Q: What does r2SCAN+rVV10 give for Rb4NaPa3Te8 [R-3m]?
A: The cell volume V (hexagonal axes) is 1836 Å³ and the number of atoms in the cell is 48.

Task: estimate the PET-OMat-S (machine-learned potential) result for Cr5 Ni3 Pd1 Pt1 [Amm2, orthorhombic].
Answer: cell volume V 239.9 Å³, number of atoms in the cell 20 and volume per atom 11.99 Å³

Task: estimate the r²SCAN result for B2 Ca3 Rh7 [R-3m, rhombohedral].
Answer: cell volume V (hexagonal axes, Z = 3) 560.2 Å³

Q: What does PBEsol give for CuAu-ordered InGaSb2 [P-4m2]?
A: The cell volume V (4 atoms) is 125.5 Å³.

Q: What does vdW-DF-cx give for Ir1 Li1 O6 Rb2 [Fm-3m, cubic]?
A: The cell volume V is 548.1 Å³ and the number of atoms in the cell is 40.

Q: What does r2SCAN+rVV10 give for YAlTe3 [Cmc21]?
A: The cell volume V is 685.2 Å³ and the number of atoms in the cell is 20.

Task: estimate the r²SCAN result for Si6 Ta1 Ti1 V1 [P2, monoclinic].
Answer: cell volume V (9 atoms) 123.0 Å³ and volume per atom 13.67 Å³

Task: estimate the PET-OMat-S (machine-learned potential) result for Fe2 Mn1 [P-3m1, trigonal].
Answer: cell volume V (Z = 2) 67.08 Å³ and volume per atom 11.18 Å³

Task: estimate the r²SCAN result for HZO [P2_12_12, orthorhombic].
Answer: cell volume V 147.6 Å³ and number of atoms in the cell 12

Q: What does LDA give for Cl4 Po3 Te1 [Cm, monoclinic] (remark: doubtful: it relaxed to a cell whose proportions differ from the given one's by over 8%)?
A: The cell volume V (Z = 2) is 443.3 Å³.

Q: What does PBEsol give for C6 Nb1 Si2 W3 [P3m1, trigonal]?
A: The cell volume V (12 atoms) is 144.4 Å³.

Q: What does PET-OMat-S (machine-learned potential) give for Ca2 Ge1 Sn1 [Amm2, orthorhombic]?
A: The cell volume V is 224.5 Å³ and the number of atoms in the cell is 8.